Calculated properties

rhombohedral RbLaBr$_{4}$ (rubidium lanthanum bromide) [R$\bar{3}$m]
functional: HSEsol
magnetic moment per formula unit: 0.00 μB

monoclinic RaBa$_{4}$CaIn$_{4}$NOF$_{25}$ [Pm]
functional: r2SCAN meta-GGA
magnetic moment: 0.00 μB per formula unit

orthorhombic Fe$_{6}$Co$_{2}$NiSi$_{3}$ (iron cobalt nickel silicide) [Imm2]
functional: DFT-LDA
remark: another spin order may be lower
magnetic moment: 14.59 μB per formula unit

ferrotapiolite (iron(II) tantalate)
functional: r²SCAN+U
net moment: 0.00 μB/formula unit

L10 PdMn [P4/mmm]
functional: rSCAN
remark: not the ground state
net moment per formula unit: 4.55 μB

tetragonal RbAcMo$_{2}$O$_{8}$ (rubidium actinium molybdenum oxide) [I4/m]
functional: r2SCAN meta-GGA
total magnetic moment: 0.00 μB per formula unit

monoclinic HgPu(PO$_{4}$)$_{2}$ [C2/m]
functional: r²SCAN+U
total magnetic moment: 4.00 μB/formula unit

tetragonal gold monoiodide [P4$_{2}$/ncm]
functional: r²SCAN+D4
net magnetic moment: 0.00 μB/formula unit

triclinic La$_{4}$Si$_{3}$ (lanthanum silicide) [P$\bar{1}$]
functional: r2SCAN meta-GGA
magnetic moment: 0.00 μB per formula unit

tetragonal Cu$_{2}$InFeSe$_{4}$ (copper indium iron selenide) [I$\bar{4}$2m]
functional: HSE06 hybrid DFT
remark: other calculations of this phase find no net moment
total spin moment per formula unit: 5.00 μB

rhombohedral KTa(BO$_{3}$)$_{2}$ [R$\bar{3}$m]
functional: r2SCAN meta-GGA
net magnetic moment: 0.00 μB per formula unit

tetragonal EuNi$_{2}$P$_{2}$ (europium nickel phosphide) [I4/mmm]
functional: DFT (PBE)
total spin moment per formula unit: 0.00 μB

NaPaO3 [Pm-3m]
functional: r2SCAN meta-GGA
magnetic moment per formula unit: 0.00 μB

Y3Pb2Ge3 [Cmcm]
functional: r²SCAN+rVV10
magnetic moment per formula unit: 0.00 μB

Cu16Fe8SnSi7Se32 [C2]
functional: r2SCAN meta-GGA
net moment: 0.00 μB/formula unit

tetragonal NpRh$_{2}$GaSi (neptunium rhodium gallium silicide) [P4/nmm]
functional: r2SCAN meta-GGA
total spin moment per formula unit: 0.00 μB

tetragonal Ca$_{4}$YO$_{5}$ (calcium yttrium oxide) [I4/mmm]
functional: r2SCAN meta-GGA
total magnetic moment: 0.00 μB/formula unit

Zr2VFe3 [P63/mmc]
functional: r2SCAN meta-GGA
total magnetic moment per formula unit: 3.79 μB

tetragonal RbNaRu$_{3}$As$_{3}$ (rubidium sodium ruthenium arsenide) [P4mm]
functional: r²SCAN+rVV10
magnetic moment: 0.00 μB per formula unit

orthorhombic Sr-Ca-Au compound SrCa$_{2}$Au$_{5}$ [Amm2]
functional: r2SCAN meta-GGA
total spin moment per formula unit: 0.00 μB

orthorhombic CuCr$_{2}$Te$_{3}$I [Ima2]
functional: r2SCAN meta-GGA
magnetic moment: 6.00 μB per formula unit

HgGaSbTe [Pmn21]
functional: r²SCAN+rVV10
net moment: 0.00 μB/formula unit

CsGeF5 [Fmm2]
functional: DFT (PBE)
net magnetic moment: 0.00 μB/formula unit

W2FeB2 [Immm]
functional: r2SCAN meta-GGA
remark: the magnetic order is undecided
magnetic moment: 0.00 μB/formula unit